First-principles data

Compound	Symmetry	Theory	Result
orthorhombic AgIn3Sn2	Cmmm	DFT (r2SCAN)	unit cell volume 303.8 Å³; number of atoms in the cell 12
tetragonal TlLaOS2	P4/nmm	r2SCANh	unit cell volume (10 atoms) 217.0 Å³; volume per atom 21.70 Å³
hexagonal TaMo2C3	P-6m2	PET-OMat-S (machine-learned potential)	unit cell volume 129.4 Å³; number of formula units Z 2
cubic Rb2KVF6	Fm-3m	DFT (PBEsol)	unit cell volume (Z = 4) 691.9 Å³
hexagonal ZrRhGa	P-6m2	OFR2	unit cell volume (Z = 1) 49.64 Å³; volume per atom 16.55 Å³
β-potassium hexafluoroaluminate	I4/m	hybrid DFT (HSE06)	unit cell volume 1554 Å³; number of atoms in the cell 100
InGaS3	R32	DFT (PBEsol)	unit cell volume (hexagonal axes) 597.5 Å³; number of formula units Z 6
Ca4Ni6MoO16	Fmm2	PBE+U	unit cell volume (108 atoms) 1808 Å³
monoclinic Ti3GaAl2	C2/m	SevenNet-0 (machine-learned potential)	unit cell volume (Z = 2) 192.1 Å³
monoclinic Cd3Zn3Te2S2Se2	Cm	BEEF-vdW	unit cell volume (24 atoms) 669.2 Å³
Au6BBi2	Fm-3m	rev-vdW-DF2	unit cell volume (36 atoms) 685.3 Å³
tetragonal cesium tetrachlorochromate(II)	I4/mmm	SevenNet-l3i5 (machine-learned potential)	unit cell volume (14 atoms) 455.5 Å³